DFT results

Q: What does r2SCAN+U give for rhombohedral YCr₂MoO₆ in R3?
A: The principal component of the electric field gradient at the yttrium site is 10.3 ×10²¹ V/m², the asymmetry parameter η of the Y EFG tensor is 0.00, the principal component of the electric field gradient at the molybdenum site is 1.33 ×10²¹ V/m², the asymmetry parameter η of the Mo EFG tensor is 0.00, the Mo quadrupolar coupling constant C_Q (absolute value) is 0.709 MHz and the highest zero-field quadrupole resonance frequency of the Mo nuclei is 0.213 MHz.

Task: estimate the r2SCAN result for orthorhombic RaRu₂Xe₅F₂₂ in Fmmm.
Answer: principal component of the electric field gradient at the radium site 10.1 ×10²¹ V/m², asymmetry parameter η of the Ra EFG tensor 0.71, principal component of the electric field gradient at the ruthenium site 2.77 ×10²¹ V/m², asymmetry parameter η of the Ru EFG tensor 0.03, Ru quadrupolar coupling constant C_Q (absolute value) 30.9 MHz and highest zero-field quadrupole resonance frequency of the Ru nuclei 9.25 MHz